Computed values

Calculations on KAcZnS3 (P2_1/m, monoclinic) with r2SCAN+rVV10 yield an energy above the ground-state hull of 88 meV atom⁻¹, a cohesive energy per atom of 4.31 eV per atom, a D_calc of 4.08 g/cm³ and a formation energy per atom including spin-orbit coupling of -1.697 eV per atom.

With r2SCAN+U, we obtain for RaEuCuFeO5 (P4mm, tetragonal) an energy above the ground-state hull of 0.0 meV atom⁻¹, a D_calc of 7.90 g/cm³ and a formation energy per atom including spin-orbit coupling of -2.268 eV per atom.

With r2SCAN+rVV10, we obtain for MnTa2S6 (C2/m, monoclinic) an energy above the ground-state hull of 48 meV atom⁻¹, a cohesive energy per atom of 5.32 eV per atom, a D_calc of 5.76 g/cm³ and a formation energy per atom including spin-orbit coupling of -1.031 eV per atom.

With r2SCAN+rVV10, we obtain for Li2MgI2Br2 (Cmmm) an energy above the ground-state hull of 19 meV atom⁻¹, a cohesive energy per atom of 3.06 eV per atom, a D_calc of 4.03 g/cm³ and a formation energy per atom including spin-orbit coupling of -1.487 eV per atom.

With DFT (r2SCAN), we obtain for Cs4AmO5 (I4, tetragonal) an energy above the ground-state hull of 30 meV atom⁻¹, a cohesive energy per atom of 3.78 eV per atom, a D_calc of 5.96 g/cm³ and a formation energy per atom including spin-orbit coupling of -1.941 eV per atom.

With r2SCAN+rVV10, we obtain for C30H14CuF8O4 (P-1, triclinic) an energy above the ground-state hull of 321 meV atom⁻¹, a cohesive energy per atom of 5.40 eV per atom and a D_calc of 1.85 g/cm³.

Calculations on TlRhO2 (P2_1/m, monoclinic) with r2SCAN+rVV10 yield an energy above the ground-state hull of 15 meV atom⁻¹, a cohesive energy per atom of 4.30 eV per atom, a D_calc of 9.44 g/cm³ and a formation energy per atom including spin-orbit coupling of -0.807 eV per atom.

Calculations on C9H12N4S (P-1, triclinic) with r2SCAN+rVV10 yield an energy above the ground-state hull of 228 meV atom⁻¹, a cohesive energy per atom of 4.61 eV per atom and a D_calc of 1.47 g/cm³.

Calculations on NH4Sm(C2O4)(SO4)·H2O (P2_1/c, monoclinic) with r2SCAN+rVV10 (remark: 4f levels left out) yield an energy above the ground-state hull of 13 meV atom⁻¹ and a D_calc of 3.20 g/cm³.

With r2SCAN+rVV10, we obtain for La4Se7S (P1) an energy above the ground-state hull of 4 meV atom⁻¹, a cohesive energy per atom of 5.30 eV per atom and a D_calc of 6.18 g/cm³.

With DFT (r2SCAN), we obtain for SrCuScSe3 (P2_1/m, monoclinic) an energy above the ground-state hull of 6 meV atom⁻¹, a cohesive energy per atom of 4.57 eV per atom and a D_calc of 5.09 g/cm³.

Calculations on Tl2NpSnS4 (P2/m) with r2SCAN+rVV10 yield an energy above the ground-state hull of 36 meV atom⁻¹, a cohesive energy per atom of 4.17 eV per atom, a D_calc of 6.97 g/cm³ and a formation energy per atom including spin-orbit coupling of -0.946 eV per atom.

Calculations on KNaTa2O6 (P4/mmm) with DFT (r2SCAN) yield an energy above the ground-state hull of 13 meV atom⁻¹, a cohesive energy per atom of 6.39 eV per atom, a D_calc of 6.91 g/cm³ and a formation energy per atom including spin-orbit coupling of -2.897 eV per atom.

With r2SCAN+rVV10, we obtain for Tl3BiNp2S6 (C2/m, monoclinic) an energy above the ground-state hull of 24 meV atom⁻¹, a cohesive energy per atom of 4.32 eV per atom, a D_calc of 7.60 g/cm³ and a formation energy per atom including spin-orbit coupling of -1.035 eV per atom.

Calculations on DyHfF7 (P21) with DFT (r2SCAN) (remark: 4f levels left out) yield an energy above the ground-state hull of 15 meV atom⁻¹, a D_calc of 5.73 g/cm³ and a formation energy per atom including spin-orbit coupling of -4.254 eV per atom.

Calculations on Cs2MnP4O12 (P21/c) with r2SCAN+U yield an energy above the ground-state hull of 0.0 meV atom⁻¹ and a D_calc of 3.51 g/cm³.

Calculations on AgMoCl4 (C2/c, monoclinic) with r2SCAN+U+rVV10 yield an energy above the ground-state hull of 24 meV atom⁻¹ and a D_calc of 3.94 g/cm³.

Calculations on KCu2TeCl8 (P-1, triclinic) with r2SCAN+U+rVV10 yield an energy above the ground-state hull of 50 meV atom⁻¹, a D_calc of 3.05 g/cm³ and a formation energy per atom including spin-orbit coupling of -0.942 eV per atom.

Calculations on Ba7Sr5Mo4N16 (P2_1, monoclinic) with DFT (r2SCAN) yield an energy above the ground-state hull of 0.0 meV atom⁻¹, a cohesive energy per atom of 4.95 eV per atom and a D_calc of 5.22 g/cm³.

Calculations on Na6OBr4 (R-3c) with DFT (r2SCAN) yield an energy above the ground-state hull of 34 meV atom⁻¹, a cohesive energy per atom of 2.99 eV per atom and a D_calc of 3.02 g/cm³.

With DFT (r2SCAN), we obtain for Gd(OH)2Cl (P2_1/m, monoclinic) an energy above the ground-state hull of 0.0 meV atom⁻¹, a cohesive energy per atom of 4.88 eV per atom and a D_calc of 5.19 g/cm³.

Calculations on TlCuGa2Br8 (P-3, trigonal) with r2SCAN+rVV10 yield an energy above the ground-state hull of 29 meV atom⁻¹, a cohesive energy per atom of 2.88 eV per atom, a D_calc of 5.06 g/cm³ and a formation energy per atom including spin-orbit coupling of -0.826 eV per atom.

With DFT (r2SCAN), we obtain for Rb2LiGdF6 (Fm-3m, cubic) an energy above the ground-state hull of 47 meV atom⁻¹, a cohesive energy per atom of 4.78 eV per atom and a D_calc of 4.70 g/cm³.

With r2SCAN+rVV10, we obtain for RaBi2O4 (C2/m) an energy above the ground-state hull of 0.0 meV atom⁻¹, a cohesive energy per atom of 4.41 eV per atom, a D_calc of 8.58 g/cm³ and a formation energy per atom including spin-orbit coupling of -1.716 eV per atom.

Calculations on Na2NiCoF8 (Cmmm, orthorhombic) with r2SCAN+U yield an energy above the ground-state hull of 27 meV atom⁻¹ and a D_calc of 3.56 g/cm³.

With r2SCAN+rVV10, we obtain for C5H5BF4KNO (Pbcm, orthorhombic) an energy above the ground-state hull of 268 meV atom⁻¹, a cohesive energy per atom of 4.92 eV per atom and a D_calc of 1.84 g/cm³.

Calculations on Ag2AlTi2S6 (C2/m, monoclinic) with DFT (r2SCAN) yield an energy above the ground-state hull of 76 meV atom⁻¹, a cohesive energy per atom of 4.39 eV per atom and a D_calc of 4.08 g/cm³.

With DFT (r2SCAN), we obtain for calcium pyroniobate (P2_1, monoclinic) an energy above the ground-state hull of 0.0 meV atom⁻¹, a cohesive energy per atom of 6.56 eV per atom and a D_calc of 4.49 g/cm³. As measured, it has a density of 4.39 g/cm³.

With DFT (r2SCAN), we obtain for Mn2GeTe2F2 (P-4m2) an energy above the ground-state hull of 260 meV atom⁻¹, a cohesive energy per atom of 3.55 eV per atom, a D_calc of 5.58 g/cm³ and a formation energy per atom including spin-orbit coupling of -1.168 eV per atom.

With DFT (r2SCAN), we obtain for Cu2Mg3(PO4)3 (C2/c, monoclinic) an energy above the ground-state hull of 0.0 meV atom⁻¹, a cohesive energy per atom of 5.27 eV per atom and a D_calc of 3.71 g/cm³.

With DFT (r2SCAN), we obtain for Na3MnRh2S6 (C2/m) an energy above the ground-state hull of 27 meV atom⁻¹, a cohesive energy per atom of 3.90 eV per atom and a D_calc of 4.03 g/cm³.

With DFT (r2SCAN), we obtain for Ra2Cu2US5 (C2/m, monoclinic) an energy above the ground-state hull of 0.0 meV atom⁻¹, a cohesive energy per atom of 4.75 eV per atom, a D_calc of 6.62 g/cm³ and a formation energy per atom including spin-orbit coupling of -1.652 eV per atom.